Calculated properties

Formula & Space group & Case & Functional & Remark & Result \\
\hline
9R-MnBaO$_{3}$ & - & gap: own, wavelength: 365, period: 100, width: 30, height: 150 & Meep, on r2SCAN & - & wire-grid extinction ratio at 365 nm 15.7 dB; wire-grid transmittance at 365 nm 73 % \\
K$_{3}$PoF & Pm$\bar{3}$m & - & r2SCAN+rVV10 & - & volume 29.5 Å³/atom \\
Pt$_{3}$PdSrB & P6/mmm & - & DFT (r2SCAN) & - & quadrupole coupling size (B) 0.459 MHz \\
Mn$_{2}$AcP$_{2}$ & I4/mmm & - & DFT (r2SCAN) & - & formation energy -1.03 eV/atom \\
Ba4Au5Ge3 & Cm & - & DFT (r2SCAN) & - & mean Bader basin volume (Ba) 26.6 Å³; mean Bader basin volume (Au) 29.5 Å³; mean Bader basin volume (Ge) 25.0 Å³ \\
sillimanite (Al$_{2}$SiO$_{5}$) & - & magnesium dopant on an aluminum site (Mg$_\text{Al}$), site at 0 0 0, multiplicity 4, Wyckoff letter a & r2SCAN with HSE06 band edges & further charges may be stable & zero phonon line (electron capture at charge 0) 4.99 eV; relaxation energy (electron capture at charge 0) 1.63 eV; mean phonon energy (electron capture at charge 0) 68 meV; lower bound on the Huang Rhys factor (electron capture at charge 0) 23.9; classical barrier to nonradiative capture (electron capture at charge 0) 1.74 eV; emission peak if radiative (electron capture at charge 0) 3.37 eV \\
Ca2IrZnC & P4/mmm & at 15 GPa & hybrid DFT (HSE06) & - & density of states within about 0.2 eV of the Fermi level 0.336 states/eV per atom \\
PbGe12Si3 & P3m1 & - & GFN1-xTB (tight binding) & - & lowest optical phonon at the zone centre (negative if imaginary) 21.16 cm⁻¹ \\
Sr2GaSi3 & Fmmm & - & DFT (r2SCAN) & - & absorption of a small sphere in water (400 to 700 nm) 18 μm²/μm³; absorption of a small sphere in water (700 to 1350 nm) 11 μm²/μm³ \\
KErO2 & R-3m & Ba on K's site, in the growth that favours it most & r2SCAN with HSE06 band edges & further charges may be stable & formation energy with Fermi level at valence band top (charge +1) -3.14 eV; formation energy with Fermi level at valence band top (charge -1) 7.26 eV \\
RhTl$_{3}$Cl$_{7}$ & Cm & - & r2SCAN+rVV10 & - & nearest neighbours (Rh–Cl) 2.33 Å; nearest neighbours (Tl–Cl) 2.76 Å \\
InLaS$_{2}$ & R$\bar{3}$m & - & hybrid DFT (HSE06) & - & volume 29.0 Å³/atom \\